Computed values

r2SCAN+rVV10 run on perovskite SrHfS3 in Pnma finished: magnetic moment = 0.00 μB per formula unit